Calculated properties

When LiTl2USe4 (P2/m) is calculated with r²SCAN+rVV10, the m* of holes at 10° from the normal to (001) is 0.47 m_e, the effective mass of holes in the b direction is 2.4 m_e and the mh at 10° to [100] is 4.4 m_e.